Calculations on Pu4O4I3Cl [I4mm] with HSE06 (remark: another spin order may be lower) yield a magnetic moment of 20.00 μB per formula unit.
With r2SCAN, we obtain for Y2NiAg2 [I4/mmm] a total magnetization of 0.00 μB per formula unit.